MgCdZn2Te4 (space group P3m1) by PBEsol -> volume 30.8 Å³/atom
K2Sb3Te6 (space group C2/m) by r²SCAN+rVV10 -> volume 36.7 Å³/atom